Calculated properties

1. K2PdF5 (P4/mmm): r2SCAN+rVV10 lead of parallel spins over the best other order -39 meV per magnetic atom
2. rhombohedral lithium iron(III) phosphate: r2SCAN+U Curie temperature 32 K, mean field temperature 41 K, Curie Weiss temperature -49 K, magnon bandwidth 4.4 meV